DFT results

[PBEsol] half-Heusler ScPdSb (space group F-43m): isotropic shear modulus μ (Hill approximation) = 51.21 GPa, VRH-averaged elastic modulus E = 133.2 GPa, C11 = 164.9 GPa, C12 = 84.82 GPa, C44 = 60.39 GPa